DFT results

Task: estimate the r²SCAN+rVV10 with HSE06 band edges result for PtSi(100) on tetragonal BaTiO₃(100) (remark: this method failed a lab check: a barrier's change between two metals on one substrate).
Answer: electron barrier height 0.13 eV and hole barrier height 3.15 eV

Task: estimate the r²SCAN with HSE06 band edges result for Tl on SiGe(110).
Answer: electron barrier height 0.797 eV and hole barrier height 0.237 eV